First-principles data

At the r²SCAN+rVV10 level, Cl$_{2}$I$_{4}$K$_{2}$Zr [C2/m] shows a principal EFG component V$_{zz}$ at the K site of -0.83 ×10²¹ V/m², a η$_{Q}$(K) of 0.21, a K NQCC (absolute value) of 1.21 MHz, a position of the highest-frequency peak in the potassium NQR spectrum of 0.609 MHz, a principal EFG component V$_{zz}$ at the Zr site of -9.17 ×10²¹ V/m² and a η$_{Q}$(Zr) of 0.03.
At the r²SCAN+U level, Br$_{6}$NaNpSn [P$\bar{3}$1c] shows a principal EFG component V$_{zz}$ at the Br site of 15.8 ×10²¹ V/m², a η$_{Q}$(Br) of 0.63, a Br NQCC (absolute value) of 118 MHz and a position of the highest-frequency peak in the bromine NQR spectrum of 62.7 MHz.
At the r²SCAN level, AuY$_{5}$Zn$_{2}$ [I4/mcm] shows a principal EFG component V$_{zz}$ at the Zn site of -5.38 ×10²¹ V/m², a η$_{Q}$(Zn) of 0.54, a Zn NQCC (absolute value) of 15.9 MHz and a position of the highest-frequency peak in the zinc NQR spectrum of 4.53 MHz.
At the r²SCAN level, TmCo4B4 [P42/nmc] shows a principal EFG component V$_{zz}$ at the Co site of -1.89 ×10²¹ V/m², a η$_{Q}$(Co) of 0.33, a Co NQCC (absolute value) of 19.2 MHz, a position of the highest-frequency peak in the cobalt NQR spectrum of 4.07 MHz, a principal EFG component V$_{zz}$ at the B site of -0.56 ×10²¹ V/m² and a η$_{Q}$(B) of 0.46.
At the r²SCAN+U level, CdNpO$_{6}$Ti [P$\bar{3}$1c] shows a principal EFG component V$_{zz}$ at the O site of -3.72 ×10²¹ V/m², a η$_{Q}$(O) of 0.45, an O NQCC (absolute value) of 2.30 MHz and a position of the highest-frequency peak in the oxygen NQR spectrum of 0.666 MHz.
According to r²SCAN, BGaMo$_{2}$ [P6$_{3}$/mmc] has a principal EFG component V$_{zz}$ at the Mo site of 1.54 ×10²¹ V/m², a η$_{Q}$(Mo) of 0.00, a Mo NQCC (absolute value) of 0.821 MHz, a position of the highest-frequency peak in the molybdenum NQR spectrum of 0.246 MHz, a principal EFG component V$_{zz}$ at the Ga site of -9.91 ×10²¹ V/m² and a η$_{Q}$(Ga) of 0.00.
According to r²SCAN+rVV10, MgPSeS2 [C2/m] has a principal EFG component V$_{zz}$ at the Mg site of -0.22 ×10²¹ V/m², a η$_{Q}$(Mg) of 0.19, a Mg NQCC (absolute value) of 1.08 MHz, a position of the highest-frequency peak in the magnesium NQR spectrum of 0.322 MHz, a principal EFG component V$_{zz}$ at the P site of -0.47 ×10²¹ V/m² and a η$_{Q}$(P) of 0.55.
At the r²SCAN level, Ba$_{2}$Ca$_{2}$Mg [I4/mmm] shows a principal EFG component V$_{zz}$ at the Ba site of -1.15 ×10²¹ V/m², a η$_{Q}$(Ba) of 0.00, a Ba NQCC (absolute value) of 6.54 MHz, a position of the highest-frequency peak in the barium NQR spectrum of 3.27 MHz, a principal EFG component V$_{zz}$ at the Ca site of 0.19 ×10²¹ V/m² and a η$_{Q}$(Ca) of 0.00.
According to r²SCAN, Ir$_{2}$LaSn$_{2}$ [P2$_{1}$/m] has a principal EFG component V$_{zz}$ at the La site of 6.65 ×10²¹ V/m², a η$_{Q}$(La) of 0.40, a La NQCC (absolute value) of 33.1 MHz and a position of the highest-frequency peak in the lanthanum NQR spectrum of 6.98 MHz.
According to r²SCAN, Cs$_{2}$F$_{12}$Rh$_{3}$Tl [R$\bar{3}$m] has a principal EFG component V$_{zz}$ at the Cs site of -6.23 ×10²¹ V/m², a η$_{Q}$(Cs) of 0.00, a Cs NQCC (absolute value) of 0.517 MHz, a position of the highest-frequency peak in the cesium NQR spectrum of 0.111 MHz, a principal EFG component V$_{zz}$ at the Tl site of 6.09 ×10²¹ V/m² and a η$_{Q}$(Tl) of 0.00.
At the r²SCAN+rVV10 level, C$_{10}$H$_{16}$Cl$_{5}$Cu$_{3}$N$_{4}$Se$_{2}$ [C2/c] shows a principal EFG component V$_{zz}$ at the Se site of -65.9 ×10²¹ V/m² and a η$_{Q}$(Se) of 0.30.
At the r²SCAN level, Al$_{4}$LaPt [Cmcm] shows a principal EFG component V$_{zz}$ at the La site of 8.80 ×10²¹ V/m², a η$_{Q}$(La) of 0.41, a La NQCC (absolute value) of 43.8 MHz and a position of the highest-frequency peak in the lanthanum NQR spectrum of 9.24 MHz.
According to r²SCAN, Zr4InGeC2 [P-6m2] has a principal EFG component V$_{zz}$ at the In site of -26.0 ×10²¹ V/m², a η$_{Q}$(In) of 0.00, an In NQCC (absolute value) of 485 MHz, a position of the highest-frequency peak in the indium NQR spectrum of 80.8 MHz, a principal EFG component V$_{zz}$ at the Ge site of -22.5 ×10²¹ V/m² and a η$_{Q}$(Ge) of 0.00.
At the r²SCAN level, Cu$_{6}$GaPd$_{12}$ [R$\bar{3}$] shows a principal EFG component V$_{zz}$ at the Cu site of -0.67 ×10²¹ V/m², a η$_{Q}$(Cu) of 0.95, a Cu NQCC (absolute value) of 3.57 MHz, a position of the highest-frequency peak in the copper NQR spectrum of 2.04 MHz and a principal EFG component V$_{zz}$ at the Ga site of -0.03 ×10²¹ V/m².
According to r²SCAN+U, BaLa2Mn3O9 [P-3c1] has a principal EFG component V$_{zz}$ at the Ba site of 7.70 ×10²¹ V/m², a η$_{Q}$(Ba) of 0.00, a Ba NQCC (absolute value) of 44.0 MHz, a position of the highest-frequency peak in the barium NQR spectrum of 22.0 MHz, a principal EFG component V$_{zz}$ at the La site of 1.01 ×10²¹ V/m² and a η$_{Q}$(La) of 0.00.
At the r²SCAN+rVV10 level, Br$_{3}$GaIn [P2$_{1}$/c] shows a principal EFG component V$_{zz}$ at the In site of 2.80 ×10²¹ V/m², a η$_{Q}$(In) of 0.74, an In NQCC (absolute value) of 52.3 MHz, a position of the highest-frequency peak in the indium NQR spectrum of 8.31 MHz, a principal EFG component V$_{zz}$ at the Ga site of -9.16 ×10²¹ V/m² and a η$_{Q}$(Ga) of 0.17.
At the r²SCAN+rVV10 level, CsNaTe$_{2}$Zn [C2/c] shows a principal EFG component V$_{zz}$ at the Cs site of 4.51 ×10²¹ V/m², a η$_{Q}$(Cs) of 0.43, a Cs NQCC (absolute value) of 0.374 MHz, a position of the highest-frequency peak in the cesium NQR spectrum of 0.079 MHz, a principal EFG component V$_{zz}$ at the Na site of 0.75 ×10²¹ V/m² and a η$_{Q}$(Na) of 0.06.
According to r²SCAN, Si$_{2}$Tc$_{2}$Th [I4/mmm] has a principal EFG component V$_{zz}$ at the Th site of -56.1 ×10²¹ V/m², a η$_{Q}$(Th) of 0.00, a Th NQCC (absolute value) of 4222 MHz, a position of the highest-frequency peak in the thorium NQR spectrum of 1267 MHz, a principal EFG component V$_{zz}$ at the Tc site of 9.21 ×10²¹ V/m² and a η$_{Q}$(Tc) of 0.00.
At the r²SCAN+U level, Cu2TiV3(PO4)6 [P1] shows a principal EFG component V$_{zz}$ at the Ti site of -1.39 ×10²¹ V/m², a η$_{Q}$(Ti) of 0.73, a Ti NQCC (absolute value) of 8.31 MHz and a position of the highest-frequency peak in the titanium NQR spectrum of 1.68 MHz.
At the r²SCAN level, LiScHfS4 [Imma] shows a principal EFG component V$_{zz}$ at the Li site of 0.017 ×10²¹ V/m², a η$_{Q}$(Li) of 0.90, a Li NQCC (absolute value) of 0.017 MHz, a position of the highest-frequency peak in the lithium NQR spectrum of 0.009 MHz, a principal EFG component V$_{zz}$ at the Sc site of 0.94 ×10²¹ V/m² and a η$_{Q}$(Sc) of 0.44.
At the r²SCAN+rVV10 level, C$_{24}$H$_{46}$Cl$_{2}$P$_{2}$Pd [P$\bar{1}$] shows a principal EFG component V$_{zz}$ at the P site of -5.59 ×10²¹ V/m², a η$_{Q}$(P) of 0.22, a principal EFG component V$_{zz}$ at the Cl site of 19.5 ×10²¹ V/m², a η$_{Q}$(Cl) of 0.17, a Cl NQCC (absolute value) of 38.6 MHz and a position of the highest-frequency peak in the chlorine NQR spectrum of 19.4 MHz.
According to r²SCAN, B$_{2}$GeTa$_{3}$ [P6$_{3}$/mmc] has a principal EFG component V$_{zz}$ at the Ge site of -14.2 ×10²¹ V/m², a η$_{Q}$(Ge) of 0.00, a Ge NQCC (absolute value) of 67.2 MHz, a position of the highest-frequency peak in the germanium NQR spectrum of 11.2 MHz, a principal EFG component V$_{zz}$ at the B site of 0.07 ×10²¹ V/m² and a η$_{Q}$(B) of 0.00.
According to r²SCAN+rVV10, PaSe2BrCl [P-1] has a principal EFG component V$_{zz}$ at the Br site of -11.3 ×10²¹ V/m², a η$_{Q}$(Br) of 0.47, a Br NQCC (absolute value) of 84.1 MHz, a position of the highest-frequency peak in the bromine NQR spectrum of 43.6 MHz, a principal EFG component V$_{zz}$ at the Cl site of -4.43 ×10²¹ V/m² and a η$_{Q}$(Cl) of 0.97.
According to r²SCAN+rVV10, Br$_{6}$PbSbTl [P$\bar{3}$1c] has a principal EFG component V$_{zz}$ at the Tl site of 1.45 ×10²¹ V/m², a η$_{Q}$(Tl) of 0.00, a principal EFG component V$_{zz}$ at the Pb site of 2.99 ×10²¹ V/m², a η$_{Q}$(Pb) of 0.00, a principal EFG component V$_{zz}$ at the Sb site of 0.22 ×10²¹ V/m² and a η$_{Q}$(Sb) of 0.00.